Computed values

LDA (VWN) predicts that Cs2AgSbCl6 double perovskite [Fm-3m] has a calculated electronic band gap of 1.15 eV.
r²SCAN, from the optical spectrum predicts that Na3BaNiGe [P4/nmm] has a plasma frequency of the Drude term of 3.38 eV.
PBEsol gives TiWN [I41md] an E_f of -0.89 eV per atom.
LDA gives CdZnO2 [I41/amd] a density of states within about 0.2 eV of the Fermi energy of 0.022 states/eV per atom.